First-principles data

In3S6Sc in No. 155 (R32 order with 38% unlike pairs) was studied in HSE12s (remark: doubtful: it includes the strain energy of another functional's geometry), where its energy relative to the ordered R3 structure equals 0.215 meV/atom.